Simulation summary

We ran r2SCAN on K3CaIrO6 (space group R-3c) and found that its number of electrons in occupied 3p states per K atom is 6.0, its potassium 3p band centre (filled states only, Fermi level at zero) is -12.28 eV, its number of electrons in occupied 5d states per Ir atom is 5.8, its iridium 5d band centre (filled states only, Fermi level at zero) is -5.63 eV, its number of electrons in occupied 2p states per O atom is 5.0 and its oxygen 2p band centre (filled states only, Fermi level at zero) is -2.33 eV.
We ran r2SCAN+rVV10 on GdBi3O4Br4 (space group No. 99) and found that its number of electrons in occupied 5d states per Gd atom is 1.2, its mean energy of the filled gadolinium 5d states measured from the valence band edge is -2.82 eV, its number of electrons in occupied 4f states per Gd atom is 7.1, its mean energy of the filled gadolinium 4f states measured from the valence band edge is -3.22 eV, its number of electrons in occupied 6s states per Bi atom is 1.8 and its mean energy of the filled bismuth 6s states measured from the valence band edge is -8.57 eV.
We ran r2SCAN on Ta4Nb2Zn3C3 (space group No. 15) and found that its number of electrons in occupied 2p states per C atom is 3.3 and its carbon 2p band centre (filled states only, Fermi level at zero) is -4.95 eV.
When Ca2LaTi2O7 (space group No. 139) is calculated with r2SCAN+U, the number of electrons in occupied 5d states per La atom is 1.1, the lanthanum 5d band centre (filled states only, Fermi level at zero) is -6.31 eV, the number of electrons in occupied 4f states per La atom is 0.2, the lanthanum 4f band centre (filled states only, Fermi level at zero) is -4.97 eV, the number of electrons in occupied 3d states per Ti atom is 2.1 and the titanium 3d band centre (filled states only, Fermi level at zero) is -5.71 eV.
When C6H10AuCl (space group No. 76) is calculated with r2SCAN+rVV10, the number of electrons in occupied 5d states per Au atom is 9.4, the mean energy of the filled gold 5d states measured from the valence band edge is -2.62 eV, the number of electrons in occupied 2p states per C atom is 3.2, the number of electrons in occupied 1s states per H atom is 0.7, the mean energy of the filled hydrogen 1s states measured from the valence band edge is -5.22 eV and the number of electrons in occupied 3p states per Cl atom is 5.6.
When CuGa2SeS3 (space group No. 1) is calculated with r2SCAN, the number of electrons in occupied 3d states per Cu atom is 9.5, the copper 3d band centre (filled states only, Fermi level at zero) is -2.20 eV, the number of electrons in occupied 4s states per Ga atom is 1.0, the gallium 4s band centre (filled states only, Fermi level at zero) is -7.63 eV, the number of electrons in occupied 4p states per Ga atom is 1.7 and the number of electrons in occupied 4p states per Se atom is 4.4.
We ran r2SCAN on Ca3Ga3Al (space group No. 12) and found that its number of electrons in occupied 4s states per Ga atom is 1.3, its gallium 4s band centre (filled states only, Fermi level at zero) is -6.13 eV, its number of electrons in occupied 4p states per Ga atom is 2.9, its gallium 4p band centre (filled states only, Fermi level at zero) is -1.89 eV, its number of electrons in occupied 3p states per Al atom is 2.4 and its aluminum 3p band centre (filled states only, Fermi level at zero) is -2.94 eV.
When Cu12AuGa3 (space group No. 123) is calculated with r2SCAN, the number of electrons in occupied 4p states per Ga atom is 2.8 and the gallium 4p band centre (filled states only, Fermi level at zero) is -4.15 eV.
We ran r2SCAN+U on Ca2CrHfO6 (space group No. 14) and found that its number of electrons in occupied 3d states per Cr atom is 3.9, its mean energy of the filled chromium 3d states measured from the valence band edge is -3.13 eV, its number of electrons in occupied 5d states per Hf atom is 1.8, its mean energy of the filled hafnium 5d states measured from the valence band edge is -3.61 eV, its number of electrons in occupied 2p states per O atom is 5.1 and its mean energy of the filled oxygen 2p states measured from the valence band edge is -2.64 eV.
When Cs4Rb3NaCl8 (space group No. 166) is calculated with r2SCAN+rVV10, the number of electrons in occupied 5p states per Cs atom is 6.0, the mean energy of the filled cesium 5p states measured from the valence band edge is -5.92 eV, the number of electrons in occupied 4p states per Rb atom is 6.0, the mean energy of the filled rubidium 4p states measured from the valence band edge is -8.11 eV, the number of electrons in occupied 3p states per Cl atom is 5.8 and the mean energy of the filled chlorine 3p states measured from the valence band edge is -0.35 eV.
When Na3LiTi2Si4O14·2H2O (space group C2/c) is calculated with r2SCAN, the number of electrons in occupied 3d states per Ti atom is 1.9, the mean energy of the filled titanium 3d states measured from the valence band edge is -2.82 eV, the number of electrons in occupied 1s states per H atom is 0.4, the mean energy of the filled hydrogen 1s states measured from the valence band edge is -6.09 eV, the number of electrons in occupied 3p states per Si atom is 0.9 and the mean energy of the filled silicon 3p states measured from the valence band edge is -4.15 eV.
We ran r2SCAN+U on La2MnCrO6 (space group P-1) and found that its number of electrons in occupied 5d states per La atom is 1.1, its mean energy of the filled lanthanum 5d states measured from the valence band edge is -3.84 eV, its number of electrons in occupied 4f states per La atom is 0.2, its mean energy of the filled lanthanum 4f states measured from the valence band edge is -2.86 eV, its number of electrons in occupied 3d states per Mn atom is 4.9 and its mean energy of the filled manganese 3d states measured from the valence band edge is -4.03 eV.
We ran r2SCAN on Pt3Cu2Au (space group No. 164) and found that its number of electrons in occupied 5d states per Pt atom is 9.1, its platinum 5d band centre (filled states only, Fermi level at zero) is -3.21 eV, its number of electrons in occupied 3d states per Cu atom is 9.8, its copper 3d band centre (filled states only, Fermi level at zero) is -2.25 eV, its number of electrons in occupied 5d states per Au atom is 9.7 and its gold 5d band centre (filled states only, Fermi level at zero) is -4.35 eV.
We ran r2SCAN on CaMg3Si3O10 (space group No. 2) and found that its number of electrons in occupied 3p states per Si atom is 0.9, its mean energy of the filled silicon 3p states measured from the valence band edge is -5.89 eV, its number of electrons in occupied 2p states per O atom is 5.3 and its mean energy of the filled oxygen 2p states measured from the valence band edge is -3.80 eV.
We ran r2SCAN+rVV10 on Cs2NbSe2S (space group No. 12) and found that its number of electrons in occupied 5p states per Cs atom is 6.0, its mean energy of the filled cesium 5p states measured from the valence band edge is -8.76 eV, its number of electrons in occupied 4d states per Nb atom is 4.0, its number of electrons in occupied 4p states per Se atom is 4.8, its mean energy of the filled selenium 4p states measured from the valence band edge is -2.22 eV and its number of electrons in occupied 3p states per S atom is 4.6.
When SrLa2Mn6Ge6 (space group No. 139) is calculated with r2SCAN, the number of electrons in occupied 4s states per Ge atom is 1.5, the germanium 4s band centre (filled states only, Fermi level at zero) is -9.00 eV, the number of electrons in occupied 4p states per Ge atom is 3.4 and the germanium 4p band centre (filled states only, Fermi level at zero) is -2.91 eV.
We ran r2SCAN+U+rVV10 on TaVBr6 (space group No. 162) and found that its number of electrons in occupied 5d states per Ta atom is 3.6, its number of electrons in occupied 3d states per V atom is 3.7, its mean energy of the filled vanadium 3d states measured from the valence band edge is -1.94 eV, its number of electrons in occupied 4p states per Br atom is 5.3 and its mean energy of the filled bromine 4p states measured from the valence band edge is -4.03 eV.
We ran r2SCAN+rVV10 on C2H6N2O (space group No. 19) and found that its number of electrons in occupied 2p states per C atom is 2.6, its mean energy of the filled carbon 2p states measured from the valence band edge is -5.25 eV, its number of electrons in occupied 1s states per H atom is 0.5, its mean energy of the filled hydrogen 1s states measured from the valence band edge is -6.19 eV, its number of electrons in occupied 2p states per O atom is 4.5 and its mean energy of the filled oxygen 2p states measured from the valence band edge is -4.44 eV.
When C6H20CuN4O6 (space group No. 2) is calculated with r2SCAN+rVV10, the number of electrons in occupied 2p states per C atom is 2.5, the mean energy of the filled carbon 2p states measured from the valence band edge is -6.27 eV, the number of electrons in occupied 2p states per O atom is 4.8 and the mean energy of the filled oxygen 2p states measured from the valence band edge is -4.26 eV.
We ran r2SCAN on BaAu6Sn4 (space group P-6) and found that its number of electrons in occupied 5p states per Sn atom is 2.8 and its tin 5p band centre (filled states only, Fermi level at zero) is -3.21 eV.
We ran r2SCAN on LaFePdSb2 (space group P21/m) and found that its number of electrons in occupied 4d states per Pd atom is 9.4, its palladium 4d band centre (filled states only, Fermi level at zero) is -3.10 eV, its number of electrons in occupied 5s states per Sb atom is 1.6, its antimony 5s band centre (filled states only, Fermi level at zero) is -9.92 eV, its number of electrons in occupied 5p states per Sb atom is 3.6 and its antimony 5p band centre (filled states only, Fermi level at zero) is -3.44 eV.
We ran r2SCAN on Au8InSi2 (space group No. 12) and found that its number of electrons in occupied 5d states per Au atom is 9.7, its gold 5d band centre (filled states only, Fermi level at zero) is -4.81 eV, its number of electrons in occupied 5s states per In atom is 1.4, its indium 5s band centre (filled states only, Fermi level at zero) is -6.04 eV, its number of electrons in occupied 5p states per In atom is 2.4 and its indium 5p band centre (filled states only, Fermi level at zero) is -3.59 eV.
When Ba2Mn3(SeO3)6 (space group P21/c) is calculated with r2SCAN+U, the number of electrons in occupied 5p states per Ba atom is 5.9, the mean energy of the filled barium 5p states measured from the valence band edge is -11.14 eV, the number of electrons in occupied 3d states per Mn atom is 5.0, the mean energy of the filled manganese 3d states measured from the valence band edge is -3.32 eV, the number of electrons in occupied 4p states per Se atom is 2.1 and the mean energy of the filled selenium 4p states measured from the valence band edge is -5.63 eV.
When Mo4Mn (space group I4/m) is calculated with r2SCAN, the number of electrons in occupied 4d states per Mo atom is 5.2, the molybdenum 4d band centre (filled states only, Fermi level at zero) is -2.62 eV, the number of electrons in occupied 3d states per Mn atom is 5.6 and the manganese 3d band centre (filled states only, Fermi level at zero) is -2.62 eV.